Simulation summary

With r²SCAN with spin–orbit coupling, we obtain for positive charge carriers (holes) in K4O4Pb in P-1 (remark: The holes are so heavy that they may hop rather than move in bands, which the calculation assumes) a Seebeck coefficient at 900 K (doping 1e+18 per cm³) of 918 μV/K, a Seebeck coefficient at 900 K (doping 1e+19 per cm³) of 719 μV/K, a Seebeck coefficient at 900 K (doping 1e+20 per cm³) of 521 μV/K and a Seebeck coefficient at 900 K (doping 1e+21 per cm³) of 323 μV/K.

With HSE06 with spin–orbit coupling, we obtain for electrons in Zr3WN6 in Cmc21 a Seebeck coefficient at 900 K (doping 1e+18 per cm³) of -717 μV/K, a Seebeck coefficient at 900 K (doping 1e+19 per cm³) of -519 μV/K, a Seebeck coefficient at 900 K (doping 1e+20 per cm³) of -323 μV/K and a Seebeck coefficient at 900 K (doping 1e+21 per cm³) of -144 μV/K.